DFT results

formula & symmetry & method & remark & result \\
\hline
SnIn$_{3}$MgYN$_{6}$ & P3, No. 143 & r²SCAN & - & unit cell volume 184.8 Å³; number of atoms in the cell 12 \\
AlSi$_{2}$ON$_{3}$ & P2$_{1}$/m, No. 11 & r²SCAN & - & cell volume (14 atoms) 150.8 Å³; volume per atom 10.77 Å³ \\
HgPb$_{4}$SSe$_{4}$ & R3m, No. 160 & r²SCAN+SOC & - & cell volume (hexagonal axes) 1079 Å³; number of formula units Z 3 \\
CdNaSbS$_{3}$ & C2/c, No. 15 & SOGGA & - & cell volume V (48 atoms) 1050 Å³ \\
NiAgF$_{4}$ (nickel silver fluoride) & Cmmm, No. 65 & PET-OMat-S (machine-learned potential) & doubtful: it relaxed to a cell whose proportions differ from the given one's by over 8% & cell volume V 162.0 Å³; number of atoms in the cell 12 \\
SrCoZnGa2 & P4/mmm & DFT-LDA & - & unit cell volume 92.95 Å³; number of atoms in the cell 5 \\
BaMgTe2 & P4/mmm & r²SCAN & - & volume of the conventional unit cell (Z = 1) 147.0 Å³ \\
Hf$_{2}$P$_{2}$S & P-3m1, No. 164 & PET-OMat-S+D3(BJ) (machine-learned potential) & - & volume of the conventional unit cell (Z = 1) 87.62 Å³ \\
Al$_{6}$SbAs$_{4}$P & Cm, No. 8 & RPBE & - & volume of the conventional unit cell (Z = 2) 597.1 Å³ \\
W$_{24}$N$_{47}$F & C2, No. 5 & r²SCANh & - & unit-cell volume 2912 Å³; number of formula units Z 2 \\
ZnHg4Se5 & I-4m2 & r²SCAN & - & volume of the unit cell 561.3 Å³; number of formula units Z 2 \\
VTiSiO$_{6}$ & P4$_{2}$nm, No. 102 & r²SCAN+U & - & volume of the unit cell (18 atoms) 167.6 Å³; volume per atom 9.310 Å³ \\
Cd$_{4}$Mg$_{2}$TeSe$_{5}$ & P1, No. 1 & HSE & - & unit cell volume (12 atoms) 349.5 Å³ \\
Co-Ru-Pd compound Co$_{2}$RuPd & P2$_{1}$/m, No. 11 & r²SCAN & doubtful & volume of the conventional unit cell 102.4 Å³; number of formula units Z 2 \\
ordered TiS$_{0.5}$Se$_{1.5}$ & P3m1, No. 156 & PBE+D3(BJ) & - & volume of the unit cell (12 atoms) 238.7 Å³ \\
KNi$_{2}$Ge$_{2}$ (potassium nickel germanide) & I4/mmm, No. 139 & r²SCAN+rVV10 & - & unit cell volume (10 atoms) 196.1 Å³ \\
MgIn$_{3}$O (magnesium indium oxide) & Pm-3m, No. 221 & GGA-PBEsol & - & unit cell volume 109.8 Å³; number of formula units Z 1 \\
Tb-Ni-Al compound TbNiAl$_{2}$ & Cmcm, No. 63 & GGA-PBEsol & - & unit cell volume 275.3 Å³; number of formula units Z 4 \\
Cd2BeSSe2 & P3m1 & HSE & - & volume of the unit cell (Z = 1) 142.2 Å³; volume per atom 23.70 Å³ \\
SnPtS$_{4}$ (tin platinum sulfide) & P-3m1, No. 164 & rev-vdW-DF2 & - & conventional cell volume (Z = 1) 125.1 Å³ \\
Au$_{4}$Si (gold silicide) & I-42m, No. 121 & r²SCAN+D3(BJ) & - & unit cell volume 176.6 Å³; number of formula units Z 2 \\
NaCl-type TmAs & - & r²SCAN & - & unit cell volume (8 atoms) 187.0 Å³ \\
ordered SnS$_{1.75}$Se$_{0.25}$ & Cm, No. 8 & PBE+D3(BJ) & - & unit cell volume 550.4 Å³; number of atoms in the cell 24 \\
Al$_{7}$KSi$_{2}$F$_{30}$ & P-3, No. 147 & r²SCAN & - & unit cell volume 450.0 Å³; number of atoms in the cell 40 \\